First-principles data

We ran r2SCAN meta-GGA on InB3O6 (space group R3) and found that its volume of the conventional unit cell (hexagonal axes) is 250.2 Å³, its number of formula units Z is 3 and its volume per atom is 8.340 Å³. We ran r2SCAN+rVV10 on Ba2PrAsS2 (space group I4/mmm) and found that its volume of the conventional unit cell (Z = 2) is 370.0 Å³ and its volume per atom is 30.83 Å³. When Ir3Pt (space group P4/mmm) is calculated with SevenNet-0 (machine-learned potential), the volume of the conventional unit cell is 59.97 Å³ and the number of formula units Z is 1. We ran DFT (PBE) on Sm2Ni3Zn (space group R-3m) and found that its volume of the conventional unit cell (hexagonal axes, Z = 3) is 304.7 Å³ and its volume per atom is 16.93 Å³. When Gd6MgSi2S14 (space group P3) is calculated with r2SCAN meta-GGA, the volume of the conventional unit cell (23 atoms) is 489.2 Å³ and the volume per atom is 21.27 Å³. When AgAlSe2 (space group R-3m) is calculated with r2SCAN-L, the volume of the conventional unit cell (hexagonal axes, 12 atoms) is 279.2 Å³. When Ba2Rh4Ga2AsP (space group Amm2) is calculated with HISS+SOC, the volume of the conventional unit cell (20 atoms) is 414.5 Å³ and the volume per atom is 20.72 Å³. We ran r2SCAN+U on Rb3UCl6 (space group P21/c) and found that its volume of the conventional unit cell is 717.6 Å³ and its number of formula units Z is 2. We ran r2SCAN meta-GGA on MgRu4Sn6 (space group I-42m) and found that its volume of the conventional unit cell is 458.7 Å³ and its number of atoms in the cell is 22. When ordered In0.4Ga0.6P (space group C2) is calculated with GFN1-xTB (tight binding), the volume of the conventional unit cell (20 atoms) is 472.5 Å³ and the volume per atom is 23.63 Å³. We ran DFT (PBE) on Mg2TiSiO6 (space group R3) and found that its volume of the conventional unit cell (hexagonal axes) is 292.6 Å³, its number of formula units Z is 3 and its volume per atom is 9.754 Å³. When SrHgO2 (space group R-3m) is calculated with r2SCAN meta-GGA, the volume of the conventional unit cell (hexagonal axes) is 242.6 Å³ and the number of formula units Z is 3.